According to r2SCAN+rVV10, Pd13Sn2 in P-1 has a B0 of 187 GPa.
At the PBEsol level, ordered Hf2Ni2Al0.5Ga0.5Sb in I-4 shows a B0 of 142 GPa.